{"formula": "iron tetraphosphide", "sg": "P21/c", "case": "57Fe nuclear gamma resonance (NGR) spectrum", "xc": "DFT-r2SCAN", "isomer shift against α-iron (Fe) [mm/s]": 0.19, "quadrupole splitting (Fe) [mm/s]": -1.49, "field gradient Vzz (Fe) [×10²¹ V/m²]": -7.85, "field gradient's asymmetry (Fe)": 0.95}